First-principles data

crystal  symmetry  system  method  result
ordered Ti0.5Hf2.5Ta2  P4/mmm, #123  -  PET-OMat-S (machine-learned potential)  lowest optical phonon at the zone centre (negative if imaginary) 35.59 cm⁻¹
CsRbLi4BiSb  Pmm2, #25  -  PET-OMat-S (machine-learned potential)  lowest optical phonon at the zone centre (negative if imaginary) 32.51 cm⁻¹
SrIn2O4  P21  -  r²SCAN  lowest optical phonon at the zone centre (negative if imaginary) 45.59 cm⁻¹; mean electronic relative permittivity 4.005; long-wavelength refractive index (mean over directions) 2.001
Ru2Cu3  I4/mmm, #139  -  SevenNet-l3i5 (machine-learned potential)  lowest optical phonon at the zone centre (negative if imaginary) 68.67 cm⁻¹
La2Mn2O3Te2  I4/mmm  -2.4% biaxial strain in the (100) plane  r²SCAN  lowest optical phonon at the zone centre (negative if imaginary) 61.88 cm⁻¹
Cd3Sn2Se2Te3  C2/m, #12  -  PET-OMat-S (machine-learned potential)  lowest optical phonon at the zone centre (negative if imaginary) -35.82 cm⁻¹
ordered CuGaSe1.5Te0.5  C2, #5  +1.2% shear strain between [100] and [010]  SevenNet-l3i5 (machine-learned potential)  lowest optical phonon at the zone centre (negative if imaginary) 58.28 cm⁻¹
HfPdGeSi  Pmn2_1, #31  -  GGA-PBEsol  lowest optical phonon at the zone centre (negative if imaginary) 76.34 cm⁻¹